First-principles data

When Sr$_{4}$Ca$_{3}$Au$_{2}$ in C2/m is calculated with r²SCAN, the formation enthalpy is -0.40 eV atom⁻¹. We ran r²SCAN on Y3AlN in Pm-3m and found that its volumetric mass density is 4.71 g/cm³, its energy relative to the most stable decomposition products is -74 meV per atom, its atomization energy per atom is 5.21 eV atom⁻¹ and its density of states at the Fermi energy is 0.40 per eV per atom. We ran HSE on Ca$_{2}$GaNbO$_{6}$ in C2/m and found that its ion-clamped dielectric constant is 4.16, its RI is 2.04, its birefringence Δn is 0.018, its reflectance in the transparent region below the gap is 0.117 and its high-frequency polarizability α$_{∞}$ is 14.1 Å³ per formula unit. We ran r²SCAN+rVV10 on NaSbTe2 in R-3m and found that its formation enthalpy is -0.53 eV atom⁻¹. We ran r²SCAN on a random alloy of Ta1.5Cr0.5AlC in P63/mmc and found that its mean atomic volume is 13.8 A^3/atom. We ran HSE on the (110) face of alpha-beryllium nitride (terminated by Be$_{2}$N over Be$_{2}$N$_{2}$, from the bulk band edges) and found that its surface ionization potential is 5.86 eV. We ran HSE on RbNa$_{2}$AuO$_{2}$ in Pnnm and found that its ion-clamped dielectric constant is 3.19, its RI is 1.79, its birefringence Δn is 0.053, its reflectance in the transparent region below the gap is 0.080 and its high-frequency polarizability α$_{∞}$ is 11.4 Å³ per formula unit. When Na4Zr2TiO4(CO3)4 in C2/c is calculated with r²SCAN, the magnitude of e²qQ/h at the Ti site is 52.3 MHz and the highest Ti NQR frequency is 11.0 MHz. When (C$_{6}$H$_{10}$N$_{2}$)(ClO$_{4}$)$_{2}$ in P$\bar{1}$ is calculated with r²SCAN+rVV10, the electron effective mass along a is 1.7 mₑ and the effective mass of electrons at an angle of 19° to the crystallographic b axis is 19 mₑ. We ran r²SCAN on ZrTa$_{2}$Ir$_{9}$ in P4/mmm and found that its average partial charge on zirconium by Bader partitioning is 1.86 e, its average partial charge on tantalum by Bader partitioning is 1.80 e and its average partial charge on iridium by Bader partitioning is -0.61 e. When AlPbO3 in P-31m is calculated with HSE12, the computed lowest direct bandgap is 1.817 eV. When the (110) face of Ba$_{3}$VO$_{5}$ in I4/mcm (terminated by 2 O over Ba$_{2}$V$_{2}$O$_{4}$, from the bulk band edges) is calculated with HSE, the surface ionization potential is 4.42 eV. When the (211) surface of RhAs3 in Im-3 (ending in half a plane of Rh over As and, on the other side, ending in As over half a plane of Rh and As) is calculated with r²SCAN, the surface energy averaged over both terminations is 1.36 J/m² and the average of the principal surface stresses (mean of both faces, tension positive) is 0.4 N/m. When Mg$_{6}$Ge$_{2}$Si in Immm is calculated with r²SCAN+SOC (remark: The undoped crystal's own electrons and holes change the coefficient by 10 μV/K or more up to 10¹⁹ per cm³ at 600 K and up to 10²⁰ at 900 K, and the second set's often at heavier doping and lower temperature too. Those values, of which some even have their sign reversed, hang on the gap, and on giving electrons and holes the same relaxation time. r2SCAN usually makes a gap too narrow. HSE06 gives these bands a gap of 0.47 eV), the intrinsic S$_{cc}$(300 K) is -163 μV K⁻¹, the intrinsic S$_{cc}$(600 K) is -66 μV K⁻¹ and the intrinsic S$_{cc}$(900 K) is -35 μV K⁻¹. We ran r²SCAN on MgRuZn$_{6}$ in C2/m and found that its electric field gradient V$_{zz}$ at Mg is -2.76 ×10²¹ V/m², its η of the EFG at Mg is 0.17, its magnitude of e²qQ/h at the Mg site is 13.3 MHz, its highest Mg NQR frequency is 3.96 MHz, its electric field gradient V$_{zz}$ at Ru is -3.16 ×10²¹ V/m² and its η of the EFG at Ru is 0.26. We ran r²SCAN+U on RaU(PO4)2 in C2/c and found that its nearest-neighbour bond length d(P–O) is 1.54 Å, its nearest-neighbour bond length d(U–O) is 2.34 Å and its nearest-neighbour bond length d(Ra–O) is 2.85 Å. When the (110) face of BaIrP in P2$_{1}$3 (terminated by Ba over BaIrP) is calculated with r²SCAN, the Δz of surface Ba (positive away from the slab center) is -0.23 Å. When AgScO$_{2}$ in P6$_{3}$/mmc is calculated with r²SCAN shifted to the HSE06 gap, the ordinary refractive index at 589 nm is 2.31 and the RI at 589 nm (along c) is 2.20. We ran GGA-PBEsol on BaGa$_{2}$As$_{2}$ in R$\bar{3}$m and found that its polycrystalline shear modulus in the Voigt-Reuss-Hill approximation is 35.12 GPa, its isotropic Young's modulus in the Voigt–Reuss–Hill (VRH) scheme is 86.35 GPa, its C11 is 103.8 GPa, its C12 is 23.03 GPa, its C13 is 32.20 GPa and its C33 is 96.37 GPa. We ran r²SCAN on LiEu$_{3}$O$_{4}$ in Pnma and found that its lightness (L*) is 42, its a* is 6, its color parameter b* is -1 and its CIELAB chroma C* is 6. When Mg$_{2}$Pt$_{3}$Al$_{9}$ in Cmcm is calculated with r²SCAN, the Pt 5d projected DOS at the Fermi level (states/eV per Pt atom) is 0.080 and the Al 3p projected DOS at the Fermi level (states/eV per Al atom) is 0.15. We ran r²SCAN on Ni$_{3}$Pt$_{2}$Cu in C2/m and found that its fractional change in magnetic moment per fractional change in volume is 0.79. We ran r²SCAN on PbFCl-type strontium fluorochloride (calculated at 300 K) and found that its median phonon mean free path for heat conduction is 8.7 nm, its κ-weighted median phonon speed is 2.3 km s⁻¹ and its median lifetime of the phonons responsible for heat conduction is 3.9 ps. We ran HSE06+SOC on p-type carriers in Ba$_{2}$SiSe$_{4}$ in P2$_{1}$/m and found that its peak relaxation-time-normalized power factor at room temperature is 11 ×10¹⁰ W/(m K² s), its peak relaxation-time-normalized power factor at 600 K is 23 ×10¹⁰ W/(m K² s) and its peak relaxation-time-normalized power factor at 900 K is 32 ×10¹⁰ W/(m K² s).